DFT results

crystal; space group; system; method; remark; result
CsSrUCl6; P-31c; -; r2SCAN+U shifted to the HSE06 gap; -; "refractive index at long wavelengths 1.60; electronic permittivity 2.56; refractive index at 589 nm 1.63; birefringence at long wavelengths 0.018; birefringence at 589 nm 0.020; Abbe number 25"
BaSrCuO3; C2/m; -; r2SCAN; -; "rms displacement along one axis at 298 K (Ba) 0.079 Å; rms displacement along one axis at 298 K (Sr) 0.077 Å; rms displacement along one axis at 298 K (Cu) 0.073 Å; rms displacement along one axis at 298 K (O) 0.089 Å"
NaCaSiO3(OH); P21; Ca vacancy, in the growth that favours it most; r2SCAN with HSE06 band edges; -; "formation energy with Fermi level at valence band top (charge +1) 3.15 eV; formation energy with Fermi level at valence band top (charge -1) 5.20 eV; formation energy with Fermi level at valence band top (charge -2) 7.92 eV"
orthorhombic TiTaMo4 intermetallic; Cmmm; (100) surface; r2SCAN; -; surface energy 2.86 J/m²
tetragonal MgHgTe2 (magnesium mercury telluride); I-42d; -; r2SCAN+rVV10; -; "density 5.86 g/cm³; energy above competing phases 15 meV/atom; cohesive energy 2.47 eV/atom"
rhombohedral Ni3Zn2Ga2 intermetallic; R-3m; -; r2SCAN; -; "wavelength (dip in reflectance) 440 nm; reflectance (dip in reflectance) 36 %"
chalcopyrite MgGeP2(110) on a cubic AlP(110) substrate; -; -; HSE06; not checked against measurements; "valence offset (film less substrate) 0.21 eV; conduction offset (film less substrate) 0.04 eV"
Hf2Ni; Fd-3m; (311) surface, no spin; r2SCAN; -; surface energy 2.15 J/m²
InVO2; R-3m; +1.5% shear strain between [0001] and [1-100]; PET-OMat-S (machine-learned potential); -; "energy relative to the unstrained cell 0.325 meV/atom; shear stress 0.506 GPa"
Sr3CoPtO6; C2/c; -; r2SCAN+U; -; "mean Bader charge (Sr) 1.60 e; mean Bader charge (Co) 1.29 e; mean Bader charge (Pt) 1.45 e; mean Bader charge (O) -1.26 e"
AgCoPO4; P-1; -; r2SCAN+U; -; "electrons per atom (filled shells, O 2p) 5.1; band centre from the valence band top (filled shells, O 2p) -4.20 eV"
tetragonal Sr3Ni2O6 (strontium nickel oxide); I4/mmm; -; HSE06; -; "sizes of the largest moments within atomic spheres (Ni) 0.99 μB; sizes of the largest moments within atomic spheres (O) 0.12 μB"